DFT results

Calculations on Mo4 Re1 S6 Te4 in R3m with r²SCAN+D3(BJ) yield a volume of the conventional unit cell (hexagonal axes, Z = 3) of 922.4 Å³.
With PET-MAD-S 1.6 (machine-learned potential), we obtain for WGe2 in Pnma a volume of the conventional unit cell of 187.9 Å³, a number of formula units Z of 4 and a volume per atom of 15.66 Å³.
With PET-MAD-S 1.6 (machine-learned potential), we obtain for Nb1 P4 Ta1 in Cm a volume of the conventional unit cell of 192.5 Å³ and a number of formula units Z of 2.
With r²SCAN+rVV10, we obtain for Zr3NbFe2 in P4/mmm a volume of the conventional unit cell (Z = 1) of 103.0 Å³.
With DFT (PBEsol), we obtain for orthorhombic ZnSb in Pbca a volume of the conventional unit cell (Z = 8) of 380.8 Å³.
With DFT (r2SCAN), we obtain for Ag2 Au1 Ga4 Sr1 in I4/mmm a volume of the conventional unit cell (32 atoms) of 667.3 Å³.
Calculations on Cd1 Pb1 S1 Se1 in P3m1 with DFT (PBEsol) yield a volume of the conventional unit cell of 99.67 Å³ and a number of formula units Z of 1.
Calculations on Au1 Cu1 Hg1 S4 Sn1 in I-4 with hybrid DFT (HSE06) yield a volume of the conventional unit cell of 365.6 Å³, a number of formula units Z of 2 and a volume per atom of 22.85 Å³.
With DFT (PBEsol), we obtain for Hf2Zr2SnO10 in R-3m a volume of the conventional unit cell (hexagonal axes, Z = 3) of 486.2 Å³ and a volume per atom of 10.80 Å³.
With SevenNet-l3i5 (machine-learned potential), we obtain for Al1 Hf1 Pt6 in P4/mmm a volume of the conventional unit cell of 126.3 Å³, a number of atoms in the cell of 8 and a volume per atom of 15.79 Å³.
Calculations on SbBO4 in I-4 with DFT (r2SCAN) yield a volume of the conventional unit cell of 157.9 Å³, a number of formula units Z of 2 and a volume per atom of 13.16 Å³.
With DFT (r2SCAN), we obtain for Mg7In2Al2 in C2/m a volume of the conventional unit cell (22 atoms) of 485.5 Å³ and a volume per atom of 22.07 Å³.
Calculations on Ga1 In1 Se2 in R-3m with DFT (r2SCAN) yield a volume of the conventional unit cell (hexagonal axes) of 286.3 Å³ and a number of formula units Z of 3.
Calculations on ScSnInC2 in P-4m2 with TPSS yield a volume of the conventional unit cell (Z = 1) of 102.8 Å³.
Calculations on Co1 O3 Sr2 in Immm with CHGNet 0.3.0 (machine-learned potential) yield a volume of the conventional unit cell of 181.3 Å³ and a number of formula units Z of 2.
Calculations on Y4Po3Te in Pm-3m with hybrid DFT (HSE06) yield a volume of the conventional unit cell (Z = 1) of 246.0 Å³.